Computed values

1. Ba6MgZn2 in No. 71: r2SCAN electrons outside the atoms per formula unit 0.39
2. Ba3PdIn in No. 12: r2SCAN electrons outside the atoms per formula unit 0.08